## Al3CoCuNi in Cmcm, #63
PET-OMat-S (machine-learned potential) results
cell volume V (24 atoms): 300.4 Å³

## ordered Sn0.3Ge0.6Si0.1 in R3m, #160
r2SCAN meta-GGA results
cell volume V (hexagonal axes, 30 atoms): 782.2 Å³

## CdHfN2 in R-3m, #166
GGA-PBEsol results
cell volume V (hexagonal axes, 12 atoms): 176.0 Å³

## cubic trivanadium silicide
CHGNet 0.3.0 (machine-learned potential) results
cell volume V (8 atoms): 104.1 Å³

## O16W7 in Imm2, #44
r2SCAN+U results
cell volume V (Z = 2): 553.8 Å³
volume per atom: 12.04 Å³

## CaGe4O12Tm2 in P4/nbm, #125
HSE06 hybrid DFT results
cell volume V: 502.0 Å³
number of atoms in the cell: 38

## high-temperature tetragonal niobium oxyphosphate
RPBE results
cell volume V: 183.4 Å³
number of formula units Z: 2

## L12 Ni3Pt in Pm-3m, #221
EAM (force field) results
cell volume V: 45.80 Å³
number of formula units Z: 1
volume per atom: 11.45 Å³

## CRu2YZn2 in P4/mmm, #123
HSE06 hybrid DFT results
cell volume V (6 atoms): 89.64 Å³

## O7Sn2Ta2 in Fd-3m, #227
optB88-vdW results
cell volume V: 1222 Å³
number of atoms in the cell: 88

## P3Ru in C2/c, #15
r2SCAN+rVV10 results
cell volume V: 486.7 Å³
number of formula units Z: 8

## SSe3Zr2 in Pmn2_1, #31
r2SCAN+rVV10 results
cell volume V: 304.3 Å³
number of formula units Z: 2

## Nowotny–Juza lithium zinc nitride
LAK results
cell volume V (12 atoms): 119.4 Å³

## tetraindium tritelluride in Pnnm, #58
HSE06+D3 results
cell volume V: 848.4 Å³
number of formula units Z: 4
volume per atom: 30.30 Å³

## Al6As4GaN3 in R3m, #160
GGA-PBEsol results
cell volume V (hexagonal axes, 42 atoms): 714.5 Å³
volume per atom: 17.01 Å³

## CsK2RbSe2 in P4mm, #99
PET-MAD-S 1.6 (machine-learned potential) results
cell volume V: 231.4 Å³
number of formula units Z: 1
volume per atom: 38.57 Å³

## ZrNiAl-type RuScSi
GGA-PBEsol results
cell volume V: 135.6 Å³
number of formula units Z: 3
volume per atom: 15.06 Å³

## ordered In0.5Ga0.5Sb in Cm, #8
GGA-PBEsol results
cell volume V: 198.3 Å³
number of atoms in the cell: 8

## ZrNiAuSi2 in I-4m2
TM results
cell volume V: 150.4 Å³
number of atoms in the cell: 10

## S4SnZr in P-4m2, #115
GGA-PBEsol results
cell volume V: 126.2 Å³
number of formula units Z: 1
volume per atom: 21.03 Å³

## AgBrCl3RbTl2 in Pm, #6
GGA-PBEsol results
cell volume V: 252.5 Å³
number of formula units Z: 1

## O10P2Pb2U in P-1, #2
r2SCAN meta-GGA results
cell volume V: 465.9 Å³
number of formula units Z: 2

## GdTiMoO6 in Pmc21
r2SCAN+U results
cell volume V (Z = 4): 426.2 Å³
volume per atom: 11.84 Å³

## Ca3Fe2I2O5 in I4/mmm, #139
GGA-PBEsol results
remark: doubtful
cell volume V: 395.3 Å³
number of atoms in the cell: 24

## NaCuHf2Se5 in Cmcm
r2SCAN+rVV10 results
cell volume V (36 atoms): 826.6 Å³

## WMoSi4 in I41/amd
MACE-MPA-0 (machine-learned potential) results
cell volume V: 324.8 Å³
number of atoms in the cell: 24

## Mg2PbGePAs3 in P1
r2SCAN+rVV10 results
cell volume V: 207.8 Å³
number of atoms in the cell: 8

## fcc iridium
BLYP results
cell volume V (4 atoms): 61.12 Å³
volume per atom: 15.28 Å³

## EuIrNi in P4_122, #91
r2SCAN meta-GGA results
cell volume V: 203.9 Å³
number of atoms in the cell: 12

## Cu4IrTa in F-43m, #216
PET-OMat-S (machine-learned potential) results
cell volume V (Z = 4): 308.8 Å³
volume per atom: 12.87 Å³

## CrN2Nb in R-3m, #166
GGA-PBEsol results
cell volume V (hexagonal axes): 113.1 Å³
number of formula units Z: 3

## BaGa2PtZn in I-4m2, #119
rMS-RPBEl results
cell volume V: 220.8 Å³
number of atoms in the cell: 10